{"formula": "Ca2Cu2PAs", "sg": "P-6m2", "xc": "HSE06 hybrid DFT", "computed energy gap [eV]": 0.59}
{"formula": "Sc2AlN3", "sg": "C2/m", "case": "+1.5% shear strain between [010] and [100]", "xc": "DD-r2SCANH", "computed energy gap [eV]": 1.52}
{"formula": "PdAu3In3Sn3", "sg": "P3m1", "xc": "HSE06 hybrid DFT", "computed energy gap [eV]": 0.00}
{"formula": "WCl5 (tungsten(V) chloride)", "sg": "C2/m", "xc": "HSE06 hybrid DFT", "computed energy gap [eV]": 1.38}
{"formula": "Sc6CSb", "sg": "R-3", "case": "on the lattice of Ti6CSb", "xc": "HISS", "computed energy gap [eV]": 0.00}
{"formula": "KGeH3 (germylpotassium)", "sg": "Pnma", "xc": "HSE06 hybrid DFT", "computed energy gap [eV]": 3.74}
{"formula": "Fe3Al2Si4", "sg": "Cmcm", "xc": "r2SCAN meta-GGA", "computed energy gap [eV]": 0.00}
{"formula": "Zn5O4S", "sg": "Pnma", "xc": "HSE06 hybrid DFT", "computed energy gap [eV]": 0.00}
{"formula": "Na2BaBe2F8", "sg": "R-3m", "case": "on the lattice of Na2SrBe2F8", "xc": "PBE0", "computed energy gap [eV]": 10.09}
{"formula": "LaY(BO3)2", "sg": "Pmn21", "xc": "HSE06 hybrid DFT", "computed energy gap [eV]": 6.49}
{"formula": "tetragonal strontium zirconium trioxide", "case": "at 6 GPa", "xc": "DFT-LDA", "computed energy gap [eV]": 3.76}
{"formula": "Ti2W", "sg": "I4/mmm", "case": "-1.5% biaxial strain in the (001) plane", "xc": "DFT-LDA", "computed energy gap [eV]": 0.00}
{"formula": "RhAg3Zn4", "sg": "P4/mmm", "xc": "PBEsol+DMFT", "computed energy gap [eV]": 0.00}
{"formula": "Ca2SiS4 (calcium thiosilicate)", "sg": "Fddd", "xc": "HSE06 hybrid DFT", "computed energy gap [eV]": 3.72}
{"formula": "TlGeClF2", "sg": "P21/m", "xc": "HSE06 hybrid DFT", "computed energy gap [eV]": 4.32}
{"formula": "K3YAs2O6", "sg": "P-3m1", "xc": "HSE06 hybrid DFT", "computed energy gap [eV]": 4.74}